AlInBP3 [Pmn21] by GGA-PBEsol => cell volume V (12 atoms) 221.0 Å³, volume per atom 18.42 Å³
Nb2MoWS4Se4 [Pm] by rev-vdW-DF2 => volume of the conventional unit cell 241.5 Å³, number of atoms in the cell 12, volume per atom 20.12 Å³